Simulation summary

Within r2SCAN shifted to the HSE06 gap, ordered ZnSn₀.₅Si₀.₅As₂ (I4̄, #82) is found to have a theoretical onset above band gap of 0.07 eV, an onset of direct absorption at 10 per μm of 2.32 eV, a direct absorption at 589 nm of 5.0 per μm and an efficiency of an ideal solar cell 0.5 μm thick by direct absorption of 30.4 %.
C₁₅H₉F₅N₂O (P1̄, #2) was studied in r2SCAN+rVV10 shifted to the HSE06 gap, where its theoretical onset above band gap equals 0.08 eV, its onset of direct absorption at 10 per μm equals 2.94 eV, its direct absorption at 589 nm equals 0.00 per μm and its efficiency of an ideal solar cell 0.5 μm thick by direct absorption equals 4.8 %.
Within r2SCAN+rVV10 shifted to the HSE06 gap, CsNpBr6 (R-3m) is found to have a theoretical onset above band gap of 0.55 eV, an onset of direct absorption at 10 per μm of 2.45 eV, a direct absorption at 589 nm of 1.8 per μm and an efficiency of an ideal solar cell 0.5 μm thick by direct absorption of 17.5 %.
Within r2SCAN+rVV10 shifted to the HSE06 gap, Tl₂Te₃ (dithallium tritelluride) (Cc, #9) is found to have a theoretical onset above band gap of 0.48 eV, an onset of direct absorption at 10 per μm of 1.32 eV, a direct absorption at 589 nm of 49 per μm and an efficiency of an ideal solar cell 0.5 μm thick by direct absorption of 16.1 %.
Within r2SCAN+rVV10 shifted to the HSE06 gap, h-gallium(II) telluride is found to have a theoretical onset above band gap of 1.08 eV, an onset of direct absorption at 10 per μm of 2.93 eV, a direct absorption at 589 nm of 1.1 per μm and an efficiency of an ideal solar cell 0.5 μm thick by direct absorption of 10.3 %.
BaCuSiTe₃ (Pc, #7) was studied in r2SCAN+rVV10 shifted to the HSE06 gap, where its theoretical onset above band gap equals 0.19 eV, its onset of direct absorption at 10 per μm equals 2.53 eV, its direct absorption at 589 nm equals 0.00 per μm and its efficiency of an ideal solar cell 0.5 μm thick by direct absorption equals 14.8 %.
Within r2SCAN shifted to the HSE06 gap, AgHgPuO5 (C2/c) is found to have a theoretical onset above band gap of 0.04 eV, an onset of direct absorption at 10 per μm of 2.15 eV, a direct absorption at 589 nm of 8.8 per μm and an efficiency of an ideal solar cell 0.5 μm thick by direct absorption of 24.0 %.
Cs2SnSb2S6 (P-3) was studied in r2SCAN+rVV10 shifted to the HSE06 gap, where its theoretical onset above band gap equals 0.15 eV, its onset of direct absorption at 10 per μm equals 2.95 eV, its direct absorption at 589 nm equals 0.00 per μm and its efficiency of an ideal solar cell 0.5 μm thick by direct absorption equals 17.2 %.